DFT results

Formula, Symmetry, Theory, Mean nearest-neighbour (NN) distance of actinium for a coordination number of 12 [Å], Mean nearest-neighbour (NN) distance of lanthanum for a coordination number of 12 [Å]
K2Li4LaAcAs4, C2/m, HSE06, 3.303, 3.274